Calculated properties

Q: What does DFT (r2SCAN) give for tetragonal ordered BaCu$_{2}$Sb$_{1.5}$As$_{0.5}$ (P$\bar{4}$m2) (remark: metallic, and in good metals electrons carry most of the heat)?
A: The bulk/shear modulus ratio is 2.16, the longitudinal speed of sound is 3.87 km s⁻¹, the S-wave velocity V$_{S}$ is 2.07 km s⁻¹, the v$_{m}$ is 2.31 km s⁻¹, the T$_{Debye}$ is 243 K and the minimum lattice contribution to the thermal conductivity is 0.56 W/m-K.

Task: estimate the DFT (r2SCAN) result for Zn2PdMgLa (Imm2).
Answer: reflectivity (450 nm) 54 %, reflectivity (550 nm) 65 %, reflectivity (633 nm) 62 % and reflectivity (650 nm) 62 %

Q: What does DFT (r2SCAN) give for rhombohedral Mg$_{3}$Be$_{4}$P$_{4}$H$_{2}$ (R$\bar{3}$m)?
A: The bulk modulus K is 87 GPa.

Task: estimate the DFT (r2SCAN) result for Ba2CoNi4Ge4 (C2/m) (remark: the magnetic order is undecided).
Answer: maximum local magnetic moment 1.69 μ_B, saturation magnetic polarisation J$_{s}$ 0.09 T, magnitude of the spin polarization at the Fermi level 9 % and energy by which FM order is favored over the best competing order -2 meV per magnetic atom

Q: What does DFT (r2SCAN) give for a Ba contact to ZnO(0001)?
A: The energy per unit interface area is -3.01 J/m^2.

Task: estimate the DFT (PBEsol) result for orthorhombic Li$_{2}$HgGeS$_{2}$Se$_{2}$ (Fmm2).
Answer: atomic volume 22.4 Å³ per atom

Q: What does DFT (r2SCAN) give for EuUO4 (Cmmm)?
A: The formation energy from the elements is -3.45 eV atom⁻¹.

Task: estimate the r2SCAN with spin–orbit coupling result for electron transport in monoclinic yttrium tin fluoride YSnF$_{7}$ (P2$_{1}$/c).
Answer: S at carrier concentration 1e+18 cm⁻³ and T = 600 K -558 μV/K, S at carrier concentration 1e+19 cm⁻³ and T = 600 K -361 μV/K and S at carrier concentration 1e+20 cm⁻³ and T = 600 K -177 μV/K

Q: What does DFT (r2SCAN) give for a neutral Rh-on-La antisite in LaRhCuZn (R3m) (32-atom cell)?
A: The mean outward relaxation of the nearest neighbours around the defect is -0.093 Å and the largest host-atom relaxation distance is 1.261 Å.

Task: estimate the r2SCAN+rVV10 result for orthorhombic cesium manganese titanium telluride Cs$_{2}$MnTiTe$_{4}$ (Fddd).
Answer: convex hull distance ΔE$_{hull}$ 12 meV/atom, E$_{coh}$ 3.52 eV atom⁻¹, density ρ 4.54 g/cm³ and ΔE$_{f}$ with SOC -1.019 eV atom⁻¹

Q: What does r2SCAN+rVV10 give for orthorhombic calcium indium phosphide CaInP (Pnma)?
A: The atomic volume is 25.3 Å³ per atom.

Task: estimate the DFT (r2SCAN) result for tetragonal strontium nickel aluminum silicide SrNiAl$_{4}$Si$_{2}$ (P4/mmm).
Answer: DOS(E$_{F}$) 0.21 per eV per atom

Task: estimate the r2SCAN+rVV10 result for orthorhombic NbSeO$_{4}$ (Pnma).
Answer: density ρ 4.62 g/cm³, signed distance to the hull of all other phases (positive above) 9 meV/atom and E$_{coh}$ 5.47 eV atom⁻¹

Q: What does hybrid DFT (HSE06) give for tetragonal CeAuAsO (P4/nmm)?
A: The maximum absolute site-projected moment within Ce spheres is 0.79 μ_B and the maximum absolute site-projected moment within As spheres is 0.13 μ_B.

Task: estimate the r2SCAN+rVV10 result for cubic cesium lithium gadolinium bromide Cs$_{2}$LiGdBr$_{6}$ (Fm$\bar{3}$m).
Answer: effective density of states in the valence band at 300 K 3.8e+20 per cm³, spacing between the uppermost valence band and the next one of like spin 0.00 eV and energy distance to the opposite-spin VBM 0.00 eV

Q: What does DFT (r2SCAN) give for tetragonal PtAuAl$_{4}$ intermetallic (P4/mmm)?
A: The formation energy from the elements is -0.73 eV atom⁻¹.